Simulation summary

LaCrO3 (Pm-3m), (110) surface, ending in half a plane of O over LaCrO
functional: r2SCAN+U
surface relaxation Δz of the outer O atoms (relative to the slab center, outward positive): -0.40 Å